Computed values

Ti2NbAl (Cmcm) was studied in isotropic Eliashberg theory in r²SCAN, where its superconducting Tc within the isotropic approximation to Eliashberg theory equals 1.1 K. CuBe (P213) (spin-orbit: if heavy) was studied in isotropic Eliashberg theory in r²SCAN, where its superconducting Tc within the isotropic approximation to Eliashberg theory equals 5.7 K.